| crystal | symmetry | method | work function [eV] |
|---|---|---|---|
| cubic CaRh(110) surface | Pm-3m | r²SCAN | 3.33 |